Computed values

| Crystal | Symmetry | System | Functional | Result |
|---|---|---|---|---|
| ordered Ga$_{0.25}$In$_{0.25}$Al$_{0.5}$N | C2/m, monoclinic | uniaxial strain ∥ [001]: +0.75% | mBEEF | computed electronic band gap 2.65 eV |
| Pd2Cu3 | P4/mmm | - | r2SCAN meta-GGA | electronic density of states at the Fermi level N(E$_F$) 0.28 per eV per atom |
| Li$_2$MgSiS$_4$ | I$\bar{4}$2m, tetragonal | - | HSE06 hybrid DFT | computed min. direct gap 4.568 eV; median optical transition energy E$_{med}$ 8.615 eV |
| Ba0.233Sr0.767S3 | P-421m | random alloy | HSE06 hybrid DFT | computed electronic band gap 2.55 eV |